Compound; Symmetry; Theory; Result
orthorhombic Al2BeN4Sn; No. 31; r²SCAN+rVV10; "conventional cell volume 170.2 Å³; number of atoms in the cell 16"
ZnN6; C2; HSE06; "conventional cell volume 421.7 Å³; number of atoms in the cell 28"
trigonal HfMo3N4; No. 164; PET-MAD-S 1.6 (machine-learned potential); conventional cell volume (Z = 1) 83.71 Å³
cubic Rh15TiY16; No. 225; r2SCAN; "conventional cell volume 2580 Å³; number of formula units Z 4"